1. CsNa3P4O12·4H2O in Imm2, holes: r2SCAN + SOC (remark: The holes are so heavy that they may hop rather than move in bands, which the calculation assumes) absolute Seebeck coefficient S(T = 600 K) at doping level N = 1e+18 cm⁻³ 789 μV K⁻¹, absolute Seebeck coefficient S(T = 600 K) at doping level N = 1e+19 cm⁻³ 590 μV K⁻¹, absolute Seebeck coefficient S(T = 600 K) at doping level N = 1e+20 cm⁻³ 392 μV K⁻¹, absolute Seebeck coefficient S(T = 600 K) at doping level N = 1e+21 cm⁻³ 189 μV K⁻¹
2. Sc3Y2Ga2N7 in R3m, #160: HSE06 calculated smallest valence-to-conduction band gap at the same k-point 2.095 eV
3. Mo2GaC MAX phase, uniaxially strained by -1% along [1-100]: r²SCAN lowest Γ-point phonon frequency excluding acoustic modes (imaginary reported as negative) 79.95 cm-1
4. MgMnF4 in C2/c, #15: r2SCAN+rVV10 largest single-site spin moment (m_max) 4.440 Bohr magnetons
5. CaLaAsTe in R3m: TASK m_h* (harmonic average over directions) 0.839 mₑ
6. Nb2O2(Se2O5)(SeO3)2 in Pc, #7, lithium interstitial, in the growth environment that most promotes this defect: r2SCAN with HSE06 band edges (remark: further charges may be stable) defect formation energy ΔH_D,q (q = +1, E_F = E_V) -1.57 eV
7. Ca2LaZn4Si4 in Immm, #71: r²SCAN incompressibility 74 GPa
8. MgZn6Ga2 in Immm, #71: r²SCAN average Mg Bader charge 1.57 e, average Zn Bader charge -0.26 e, average Ga Bader charge -0.01 e
9. Ca2PtP, (010) film, about 9 Å thick (on the ordered crystal's own axes), with Y for the outermost Ca: GGA-PBEsol average nearest-neighbor distance ⟨d_NN⟩ 2.647 angstrom, z_max − z_min of the atomic positions 6.075 angstrom, substituent–host nearest-neighbor distance in the film 2.679 angstrom
10. ordered Hf0.25Zr0.75S0.75Se1.25 in Cm, #8, [010]–[100] shear strain: +4.5%: HSE06+D3 calculated band gap 1.09 eV
11. ordered AgAlTe1.5Se0.5 in C2, #5, antisite selenium on the aluminum sublattice, in the growth environment that most promotes this defect: r2SCAN+rVV10 with HSE06 band edges formation energy with the Fermi level at midgap 2.23 eV
12. CsCuC2 in P42/mmc, #131: r²SCAN atomic volume 28.0 Å^3/atom